La$_{2}$YScO$_{6}$ (P1, no. 1) by MACE-MPA-0 (machine-learned potential) => cell volume V (20 atoms) 318.4 Å³
AcGe (Cmcm, no. 63) by r2SCAN => cell volume V (Z = 8) 487.2 Å³
LaSiH (Cmcm) by r2SCAN => cell volume V 217.4 Å³, number of formula units Z 4
CuSbSe$_{2}$ (R$\bar{3}$m, no. 166) by SevenNet-0 (machine-learned potential) => cell volume V (hexagonal axes, Z = 3) 261.1 Å³